Within MACE-MPA-0 (machine-learned potential), Al₃PAs₂ (I4/mmm) is found to have a ΔH_f of -0.25 eV/atom.
Within DFT (r2SCAN), Ba₃SeO₆ (C2/m) is found to have a ΔH_f of -2.23 eV/atom.